cubic Ni2CuGa (space group No. 225) by r2SCAN → number of electrons in occupied 3d states per Ni atom 8.9, EF-referenced center of mass of the occupied Ni 3d partial DOS -1.93 eV, number of electrons in occupied 3d states per Cu atom 9.7, EF-referenced center of mass of the occupied Cu 3d partial DOS -3.14 eV, number of electrons in occupied 4s states per Ga atom 1.3, EF-referenced center of mass of the occupied Ga 4s partial DOS -7.68 eV
orthorhombic lanthanum oxynitrate (space group No. 54) by r2SCAN+rVV10 → number of electrons in occupied 5d states per La atom 1.1, VBM-referenced center of mass of the occupied La 5d partial DOS -2.12 eV, number of electrons in occupied 4f states per La atom 0.2, VBM-referenced center of mass of the occupied La 4f partial DOS -1.09 eV, number of electrons in occupied 2p states per N atom 1.8, VBM-referenced center of mass of the occupied N 2p partial DOS -8.16 eV
BaFeIrAs2 (space group I-4m2) by r2SCAN → number of electrons in occupied 5p states per Ba atom 6.0, EF-referenced center of mass of the occupied Ba 5p partial DOS -14.25 eV, number of electrons in occupied 3d states per Fe atom 6.7, EF-referenced center of mass of the occupied Fe 3d partial DOS -3.18 eV, number of electrons in occupied 5d states per Ir atom 8.1, EF-referenced center of mass of the occupied Ir 5d partial DOS -3.38 eV
monoclinic K3AuBi2 (space group No. 15) by r2SCAN+rVV10 → number of electrons in occupied 3p states per K atom 6.0, VBM-referenced center of mass of the occupied K 3p partial DOS -15.30 eV, number of electrons in occupied 5d states per Au atom 9.8, VBM-referenced center of mass of the occupied Au 5d partial DOS -4.22 eV, number of electrons in occupied 6s states per Bi atom 1.8, VBM-referenced center of mass of the occupied Bi 6s partial DOS -10.52 eV